First-principles data

Formula & Space group & Theory & Remark & Energy of mixing from LaAg2Zn2 and LaAg2In2 in the I4/mmm structure [meV/atom] \\
\hline
LaAg2ZnIn & Cmcm & r²SCAN & doubtful: the cell and its end members may not have kept one structure & 0.666 \\